Simulation summary

## C14H14BrF3O2 [P-1, no. 2]
r2SCAN+rVV10 results
ΔE_hull: 226 meV per atom
atomization energy per atom: 4.78 eV per atom
mass per unit volume: 1.79 g/cm3

## SbPSe3 [Pnma, no. 62]
r2SCAN+rVV10 results
ΔE_hull: 92 meV per atom
atomization energy per atom: 3.00 eV per atom
mass per unit volume: 5.21 g/cm3
DFT+SOC formation energy: -0.103 eV per atom